First-principles data

formula & space group & case & method & energy of disordered spins above the order [meV per spin] & share of their size that disordered spins keep [%] & change of pressure as the spins disorder [GPa] \\
\hline
Fe3MnN4 & P-4m2, no. 115 & transition: Curie & r²SCAN & 176 & 99 & 0.8 \\